First-principles data

Sc2BiSbTe6 in Cm, sheet, 1 layer
functional: HSE06+D3
energy of cleavage: 0.2 J m⁻²

NiRh12Ir3 in P4/mmm, No. 123
functional: r²SCAN
density of states at the Fermi level: 1.11 per eV per atom